Computed values

1. CoAuS2 [P2/c]: r²SCAN shifted to the HSE06 gap calculated offset of the absorption onset above the band gap 0.02 eV, direct absorption onset at α = 10 μm⁻¹ 1.71 eV, coefficient of direct absorption for 589 nm light 30 per μm, maximum theoretical PV efficiency for a 0.5-micrometer-thick absorber (direct absorption only) 24.1 %